First-principles data

With r²SCAN, we obtain for Al7La6 (R-3m) a mean La Bader volume of 26.9 Å^3 and a mean Al Bader volume of 23.8 Å^3.

With r²SCAN, we obtain for Zr5Sb3N (P6_3/mcm) a mean Zr Bader volume of 15.5 Å^3, a mean Sb Bader volume of 29.1 Å^3 and a mean N Bader volume of 12.6 Å^3.